DFT results

We ran HSE on trigonal Sm6Ge3Se14 (P3, trigonal) (remark: 4f levels left out) and found that its computed minimum direct band gap is 1.87 eV.